First-principles data

NaBaAs in P63/mmc, (10-10) surface by DFT-r2SCAN -> surface energy per unit area 0.49 J/m^2
Y2ScGa in #123 by DFT-r2SCAN -> spin-wave bandwidth 453 meV
RaAg2SnSe4 in I222 by r2SCAN+rVV10 -> electron effective mass along the a axis 0.19 m_e, electron effective mass along the b axis 0.29 m_e, electron effective mass m_e* along the c direction 0.41 m_e
glassy (Al2O3)0.538(ZrO2)0.185(BaO)0.169(SiO2)0.108 by r2SCAN+rVV10 (remark: a learned potential made the glass) -> harmonic c_V at 500 K 0.749 J/(g K), harmonic c_V at 600 K 0.786 J/(g K)